{"compound": "HfZr5Ga3N3", "space_group": "#8", "method": "DFT (r2SCAN)", "mean separation ⟨d⟩ between hafnium and its 3 closest neighbors [Å]": 2.238, "mean separation ⟨d⟩ between zirconium and its 3 closest neighbors [Å]": 2.269}